First-principles data

formula & space group & case & functional & remark & result \\
\hline
MoMn2N & R3m & - & PBEsol+DMFT & - & Sommerfeld coefficient γ 23.580 mJ/(mol K²) \\
Co6MgSbAs3 & P-6m2 & - & DFT-r2SCAN & - & formation energy relative to the convex hull 163 meV per atom; atomization energy per atom 3.81 eV/atom; electronic density of states at the Fermi level N(E_F) 0.39 per eV per atom; γ_bare 10.1 mJ/(mol K²); density ρ 7.95 g/cm3; E_form (SOC) -0.065 eV/atom \\
CsCl-type AgLi & Pm-3m & - & DFT-r2SCAN & - & heat capacity at constant volume (50 K) 18.6 J/(mol K); heat capacity at constant volume (100 K) 28.0 J/(mol K); heat capacity at constant volume (200 K) 40.2 J/(mol K); heat capacity at constant volume (298 K) 45.0 J/(mol K); heat capacity at constant volume (600 K) 48.6 J/(mol K); heat capacity at constant volume (1000 K) 49.4 J/(mol K) \\
NiIrFeNb & Pmmm & -4.5% biaxial strain in the (001) plane, other dimensions held & PBEsol+DMFT & - & Sommerfeld coefficient γ 13.476 mJ/(mol K²) \\
NiLaSb2 & P4/nmm & - & DFT-r2SCAN & - & formation energy relative to the convex hull 43 meV per atom; atomization energy per atom 4.27 eV/atom; electronic density of states at the Fermi level N(E_F) 0.66 per eV per atom; γ_bare 6.28 mJ/(mol K²); density ρ 7.43 g/cm3; E_form (SOC) -0.852 eV/atom \\
Pd2As3N & P21 & - & PBEsol+DMFT & - & Sommerfeld coefficient γ 3.156 mJ/(mol K²) \\
BiGaInCoLa & Pmmm & 1 + 1 superlattice & PBEsol+DMFT & - & Sommerfeld coefficient γ 9.610 mJ/(mol K²) \\
Sc2TiNi2 & Immm & - & DFT-r2SCAN & - & formation energy relative to the convex hull 88 meV per atom; atomization energy per atom 4.72 eV/atom; electronic density of states at the Fermi level N(E_F) 0.94 per eV per atom; γ_bare 11.05 mJ/(mol K²); density ρ 5.06 g/cm3 \\
BiIn2As & I-42d & - & r2SCAN+rVV10 & - & vib. entropy (50 K) 37.6 J/(mol K); vib. entropy (100 K) 80.4 J/(mol K); vib. entropy (200 K) 140.0 J/(mol K); vib. entropy (298 K) 177.6 J/(mol K); vib. entropy (600 K) 246.0 J/(mol K); vib. entropy (1000 K) 296.8 J/(mol K) \\
amorphous Si61Al15Mg13Ca11 oxynitride with 45% N & - & - & r2SCAN+rVV10 & a learned potential made the glass & phonon contribution to the entropy at 300 K 1.61 k_B per atom; E_ZPE 97.7 meV per atom \\
Ba5Sr5In2 & C2/m & - & DFT-r2SCAN & - & formation energy relative to the convex hull 72 meV per atom; atomization energy per atom 2.16 eV/atom; electronic density of states at the Fermi level N(E_F) 0.90 per eV per atom; γ_bare 25.4 mJ/(mol K²); density ρ 3.67 g/cm3 \\
AlInTe3 & Cc & - & r2SCAN+rVV10 & - & vib. entropy (50 K) 43.0 J/(mol K); vib. entropy (100 K) 94.0 J/(mol K); vib. entropy (200 K) 164.5 J/(mol K); vib. entropy (298 K) 211.0 J/(mol K); vib. entropy (600 K) 295.5 J/(mol K); vib. entropy (1000 K) 359.0 J/(mol K) \\
Mg5Pd4In & P4/mmm & - & DFT-r2SCAN & - & formation energy relative to the convex hull 0.0 meV per atom; atomization energy per atom 3.35 eV/atom; electronic density of states at the Fermi level N(E_F) 0.36 per eV per atom; γ_bare 8.4 mJ/(mol K²); density ρ 6.45 g/cm3 \\
Au4Ag3 & Immm & - & DFT-r2SCAN & - & formation energy relative to the convex hull 1 meV per atom; atomization energy per atom 3.26 eV/atom; electronic density of states at the Fermi level N(E_F) 0.25 per eV per atom; γ_bare 4.06 mJ/(mol K²); density ρ 15.15 g/cm3; E_form (SOC) -0.070 eV/atom \\
Ge0.24As0.15Te0.29S0.32 glass & - & - & r2SCAN+rVV10 & a learned potential made the glass & phonon contribution to the entropy at 300 K 4.63 k_B per atom; E_ZPE 31.2 meV per atom \\
IrLa2Ca & R-3m & - & DFT-r2SCAN & - & formation energy relative to the convex hull 35 meV per atom; atomization energy per atom 4.75 eV/atom; electronic density of states at the Fermi level N(E_F) 0.94 per eV per atom; γ_bare 8.92 mJ/(mol K²); density ρ 5.55 g/cm3; E_form (SOC) -0.456 eV/atom \\